When Hf$_2$NiSi$_4$Zr (No. 25) is calculated with r²SCAN, the volume of the conventional unit cell is 130.0 Å³, the number of formula units Z is 1 and the volume per atom is 16.25 Å³. We ran PBEsol on GeSi$_3$ (No. 12) and found that its volume of the conventional unit cell is 332.2 Å³, its number of formula units Z is 4 and its volume per atom is 20.76 Å³. We ran r2SCAN+rVV10 on Pd3Bi2AlI2 (No. 119) and found that its cell volume V is 400.1 Å³ and its number of atoms in the cell is 16. When Au$_2$CdGeS$_4$ (No. 31) is calculated with r²SCAN, the conventional cell volume is 373.6 Å³ and the number of formula units Z is 2. We ran PET-OMAD-S (machine-learned potential) on Al$_3$As$_3$GaP (No. 6) and found that its conventional cell volume is 177.7 Å³ and its number of atoms in the cell is 8. When Lu3InO6 (R-3) is calculated with LDA, the unit-cell volume (hexagonal axes) is 792.6 Å³ and the number of atoms in the cell is 60. We ran r2SCAN+U on Co$_3$Cu$_4$GaO$_8$ (No. 166) and found that its volume of the unit cell (hexagonal axes) is 485.3 Å³ and its number of atoms in the cell is 48. We ran PBEsol on AuCu (No. 187) and found that its cell volume is 29.01 Å³ and its number of atoms in the cell is 2. When D1a Ni$_4$W is calculated with r²SCAN, the unit cell volume (Z = 2) is 113.6 Å³. When AgAuP$_2$Sr$_2$ (No. 187) is calculated with LDA, the unit cell volume is 130.8 Å³ and the number of formula units Z is 1. We ran LDA on ErCd (Pm-3m) and found that its conventional cell volume (2 atoms) is 48.26 Å³. When CuIn$_3$Sb$_2$Te$_2$ (No. 8) is calculated with r2SCAN+rVV10, the volume of the conventional unit cell (16 atoms) is 515.7 Å³. When CoGeRuSi (No. 4) is calculated with PBE, the volume of the conventional unit cell is 104.2 Å³ and the number of formula units Z is 2. When Al$_4$FeO$_7$ (No. 63) is calculated with PBE+U, the cell volume V is 567.4 Å³ and the number of formula units Z is 4. When CdS$_2$Zn (No. 156) is calculated with PBEsol, the conventional cell volume is 87.71 Å³, the number of atoms in the cell is 4 and the volume per atom is 21.93 Å³. We ran r²SCAN on Al3GaGeO8 (Cm) and found that its unit-cell volume (Z = 2) is 264.6 Å³. When Al$_3$NP$_2$ (No. 156) is calculated with PBEsol, the unit-cell volume is 101.0 Å³ and the number of atoms in the cell is 6. We ran r²SCAN on Sc2ZnS (R-3m) and found that its volume of the unit cell (hexagonal axes) is 228.1 Å³ and its number of atoms in the cell is 12. We ran rev-vdW-DF2 on S (No. 15) and found that its cell volume V (8 atoms) is 193.0 Å³. We ran PBEsol on AgCu$_2$Ni$_3$Sn$_2$ (No. 6) and found that its volume of the unit cell is 109.9 Å³ and its number of formula units Z is 1. When AlIrMnTi (No. 119) is calculated with r²SCAN, the cell volume V (8 atoms) is 115.2 Å³. We ran PBEsol on CdSn$_4$Te$_5$ (No. 79) and found that its unit-cell volume is 604.0 Å³ and its number of atoms in the cell is 20. We ran r²SCAN on HfN$_4$Y$_3$ (No. 166) and found that its cell volume (hexagonal axes, Z = 3) is 329.3 Å³. When hcp Re is calculated with PET-OMat-S (machine-learned potential), the unit cell volume is 30.08 Å³ and the number of atoms in the cell is 2. We ran PET-OMat-S (machine-learned potential) on BBi$_5$Ga$_3$In (No. 160) and found that its unit cell volume (hexagonal axes, Z = 3) is 972.8 Å³. When AgAlTe$_2$ (No. 115) is calculated with r²SCAN, the cell volume V (4 atoms) is 122.8 Å³. We ran PW91 on INa (No. 225) and found that its cell volume V is 273.7 Å³ and its number of atoms in the cell is 8. We ran r²SCAN on Ca$_4$P$_2$Se (No. 62) and found that its cell volume V is 732.2 Å³ and its number of atoms in the cell is 28. We ran LDA on Cd$_3$MgS$_2$Te$_2$ (No. 156) and found that its cell volume is 227.8 Å³ and its number of formula units Z is 1. When O$_2$Sr (No. 63) is calculated with r²SCAN, the volume of the unit cell (Z = 4) is 208.5 Å³. When NaCuCdTe2 (P-4m2) is calculated with PBEsol, the unit cell volume is 137.0 Å³ and the number of formula units Z is 1. We ran r²SCAN on AsORuSm (No. 129) and found that its unit cell volume (Z = 2) is 136.1 Å³.